formula & symmetry & theory & mean atomic volume [Å3/atom] \\
\hline
CuAlTe2 & I-42d & PET-OMAD-S (machine-learned potential) & 27 \\